Zn2Ir5SiB2 in P4/mbm by r2SCAN -> volume of the conventional unit cell 247.8 Å³, number of atoms in the cell 20
Cs2RbI3 (cesium rubidium iodide) in P-3m1 by r2SCAN+D3(BJ) -> volume of the conventional unit cell (6 atoms) 275.6 Å³
Cs-Rb-Tl-Bi compound CsRbTlBi in Imm2 by r2SCAN+rVV10 -> volume of the conventional unit cell (Z = 2) 346.6 Å³, volume per atom 43.33 Å³
ordered Mg0.6Cd0.4Se in I-4m2 by PET-MAD-S 1.6 (machine-learned potential) -> volume of the conventional unit cell 546.4 Å³, number of atoms in the cell 20
Zr-Pb compound Zr5Pb3 in P63/mcm by HSEsol -> volume of the conventional unit cell (Z = 2) 364.2 Å³, volume per atom 22.76 Å³
Y3Cu2Ge4 (yttrium copper germanide) in C2/m by r2SCAN -> volume of the conventional unit cell (18 atoms) 354.2 Å³
B2NP in P3m1 by PBE -> volume of the conventional unit cell 35.44 Å³, number of atoms in the cell 4, volume per atom 8.859 Å³
ReTaS2Te2 in P-6m2 by PBE+D3(BJ) -> volume of the conventional unit cell (Z = 1) 120.2 Å³, volume per atom 20.03 Å³
SnAs2 (tin arsenide) in Pnnm by r2SCAN -> volume of the conventional unit cell (Z = 2) 150.2 Å³, volume per atom 25.03 Å³
Mg-Sc-Zr compound MgScZr in I4mm by PBEsol -> volume of the conventional unit cell (Z = 2) 135.4 Å³
Ga2B (gallium boride) in C2/m by r2SCAN -> volume of the conventional unit cell (Z = 48) 2290 Å³
Pb2IrO3 in Immm by r2SCAN-L -> volume of the conventional unit cell (Z = 2) 192.7 Å³
Cu2Ba2SSe2 in C2/m by vdW-DF-cx -> volume of the conventional unit cell (14 atoms) 330.9 Å³, volume per atom 23.64 Å³
zincblende chromium monoantimonide in F-43m by PBE -> volume of the conventional unit cell 230.3 Å³, number of atoms in the cell 8, volume per atom 28.78 Å³
Sr-Pt-Au compound Sr2PtAu in P4/mmm by HISS -> volume of the conventional unit cell 106.6 Å³, number of atoms in the cell 4, volume per atom 26.64 Å³
Co-Pt compound CoPt3 in Pm-3m by PBEsol -> volume of the conventional unit cell 56.21 Å³, number of atoms in the cell 4
Lu2InSi2 (lutetium indium silicide) in Immm by PET-OMat-S (machine-learned potential) -> volume of the conventional unit cell (10 atoms) 208.0 Å³, volume per atom 20.80 Å³
Ca-Au-Bi compound Ca2AuBi in Immm by optB88-vdW -> volume of the conventional unit cell (Z = 2) 215.9 Å³, volume per atom 26.98 Å³
Cs5AgBr4 (cesium silver bromide) in I4/mmm by r2SCAN+D4 -> volume of the conventional unit cell (Z = 2) 982.9 Å³, volume per atom 49.14 Å³
RhHf7Zr8O32 in P1 by r2SCAN -> volume of the conventional unit cell 541.4 Å³, number of atoms in the cell 48, volume per atom 11.28 Å³
CsSe3 (cesium selenide) in P-1 by PET-OMat-S (machine-learned potential) -> volume of the conventional unit cell (Z = 4) 623.6 Å³, volume per atom 38.98 Å³
Zr2Nb2Rh in I4/mmm by r2SCAN -> volume of the conventional unit cell 186.8 Å³, number of formula units Z 2
Zr3As4 (zirconium arsenide) in I-43d by PBEsol -> volume of the conventional unit cell 526.7 Å³, number of formula units Z 4
calcium sulphite (CaSO3) in P21/m by PBE -> volume of the conventional unit cell 131.8 Å³, number of atoms in the cell 10